compound & space group & functional & remark & result \\
\hline
MgPb3S2Se2 & Cm & GGA-PBEsol & - & unit cell volume 400.3 Å³; number of atoms in the cell 16; volume per atom 25.02 Å³ \\
Au2Si (gold silicide) & P63/mmc & PET-OMat-S (machine-learned potential) & doubtful: it relaxed to a cell whose proportions differ from the given one's by over 8% & unit cell volume (Z = 2) 104.1 Å³; volume per atom 17.34 Å³ \\
KNaTe & Pnma & r²SCAN+rVV10 & - & unit cell volume 398.3 Å³; number of formula units Z 4 \\
HfTiCu & P4/nmm & r²SCAN & - & unit cell volume (Z = 2) 100.9 Å³; volume per atom 16.81 Å³ \\
UTaO5F & P21/c & r²SCAN+rVV10 & - & volume of the conventional unit cell 474.6 Å³; number of atoms in the cell 32 \\
AgScO2 (silver scandium oxide) & P3m1 & MACE-MPA-0 (machine-learned potential) & - & conventional cell volume (Z = 1) 63.94 Å³ \\
YIrCoSi2 (yttrium iridium cobalt silicide) & I-4m2 & PET-OMat-S (machine-learned potential) & - & cell volume V 157.2 Å³; number of formula units Z 2 \\
NaScTiO4 & Pmc21 & r²SCAN & - & unit cell volume 307.4 Å³; number of formula units Z 4 \\